Calculated properties

Within optB88-vdW, CaF2 (Fm-3m) is found to have a hole mass (harmonic mean over directions) of 2.003 m_e.